First-principles data

With DFT (r2SCAN), we obtain for MnRh4Zn2Ge [P4/mmm] an EFG V$_{zz}$ (Ge) of 0.53 ×10²¹ V/m², a Ge quadrupolar asymmetry parameter η$_{Q}$ of 0.66, an absolute value of eQV_zz/h at the germanium nucleus of 2.51 MHz and a maximum germanium nuclear quadrupole resonance (NQR) frequency of 0.403 MHz.